{"formula": "Sn₃Ag₆Ge₃Si₄P₁₂", "sg": "#8", "xc": "Meep, on r2SCAN with the gap of HSE06", "wire-grid PER at 365 nm [dB]": 66.7, "pass-axis transmittance of the wire grid at 365 nm [%]": 58}
{"formula": "bcc hafnium", "xc": "Meep, on r2SCAN", "wire-grid PER at 365 nm [dB]": 26.2, "pass-axis transmittance of the wire grid at 365 nm [%]": 66}
{"formula": "GaNbSi", "sg": "#141", "xc": "Meep, on r2SCAN+D4", "wire-grid PER at 365 nm [dB]": 51.8, "pass-axis transmittance of the wire grid at 365 nm [%]": 59}
{"formula": "Al₁₁Tc₄", "sg": "#2", "xc": "Meep, on r2SCAN", "wire-grid PER at 365 nm [dB]": 48.3, "pass-axis transmittance of the wire grid at 365 nm [%]": 60}